DFT results

Crystal & Space group & Method & Result \\
\hline
Hf$_{2}$O & P$\bar{3}$m1 & HISS & unit cell volume 45.74 Å³; number of formula units Z 1; volume per atom 15.25 Å³ \\
B$_{2}$Al$_{3}$N$_{5}$ & R3m & PBEsol & cell volume (hexagonal axes, Z = 3) 260.1 Å³; volume per atom 8.669 Å³ \\